Calculations on Rb3SrHg2F9 [P-3m1] with r2SCAN meta-GGA yield a calculated smallest direct gap including spin–orbit coupling (SOC) of 2.56 eV.

Calculations on the rubidium lanthanum iodide RbLaI4 [C2/c, monoclinic] with r2SCAN+rVV10 yield a calculated smallest direct gap including spin–orbit coupling (SOC) of 3.14 eV.

With r2SCAN+rVV10, we obtain for Cs5SbO [Immm, orthorhombic] a calculated smallest direct gap including spin–orbit coupling (SOC) of 0.64 eV.

Calculations on the thallium yttrium scandium sulfide Tl2YScS4 [P2/m, monoclinic] with r2SCAN+rVV10 yield a calculated smallest direct gap including spin–orbit coupling (SOC) of 1.43 eV.